Computed values

Sr2CoAuN (P4/mmm) by DFT-r2SCAN → ħω_p 3.55 eV, √⟨v_F²⟩ 4.87 ×10⁵ m/s, ρ_0λ product 20.1 ×10⁻¹⁶ Ω m²
NbRuGa (P-62m) by DFT-r2SCAN → ħω_p 2.28 eV, √⟨v_F²⟩ 2.54 ×10⁵ m/s, ρ_0λ product 32.4 ×10⁻¹⁶ Ω m², plasma frequency along the direction where it is lowest 2.15 eV, ω_p,max 2.33 eV, ρλ product along the best axis 29.8 ×10⁻¹⁶ Ω m²